crystal & symmetry & theory & lightness in the CIE L*a*b* color space & CIELAB a* & CIE 1976 b* coordinate & CIELAB chroma C* \\
\hline
Zr5Ti4Ir4 & I4/m & r²SCAN & 77 & 0.00 & 6 & 6 \\
HfTiCoRh & F-43m & r²SCAN & 74 & 2 & 1 & 3 \\